Computed values

Formula, Symmetry, Functional, Result
CuPu3S6, Cmc21, r²SCAN, total DOS at the Fermi energy calculated with SOC 1.00 per eV per atom
YPd₉Ga₂, P4/mmm, r²SCAN, C11 192 GPa; C12 138 GPa; C13 146 GPa; C33 195 GPa; C44 75.7 GPa; C66 61.1 GPa
TiTaIrPtSi₂, Pmm2, HSE, magnetization M 0.00 Bohr magnetons per atom
InGa₇As₈, Pm, LDA, calculated energy gap between occupied and unoccupied states 0.035 eV
P63/mmc MoTe2(0001) on P42/nmc HfO2(101), -, r2SCAN+rVV10 with HSE06 band edges, valence band offset Ev(film) − Ev(substrate) 2.56 eV; conduction band offset Ec(film) − Ec(substrate) -2.54 eV
UVC₂, Pnma, r²SCAN, U 6d PDOS per atom integrated over occupied states 2.8; U 5f PDOS per atom integrated over occupied states 2.7; band center ε_5f − EF of occupied U states -1.49 eV; V 3d PDOS per atom integrated over occupied states 3.7; band center ε_3d − EF of occupied V states -2.56 eV; C 2p PDOS per atom integrated over occupied states 3.0
MgZnSi₂P₄, I-4, PET-MAD-S 1.6+D3(BJ) (machine-learned potential), min. optical phonon freq. at Γ (imag. as negative) 112.9 cm^-1; mean κ_lat (T = 300 K) 19.50 W/m-K; κph(300 K) perpendicular to the c axis 19.94 W/m-K; c-axis component of the lattice thermal conductivity tensor at room temperature 18.60 W/m-K; orientation-averaged phonon thermal conductivity at room temperature for isotopically pure material 20.18 W/m-K
Ag₂PuO₄, Cmmm, r2SCAN+U, energy above the convex hull 134 meV atom⁻¹; volumetric mass density 6.74 g/cm3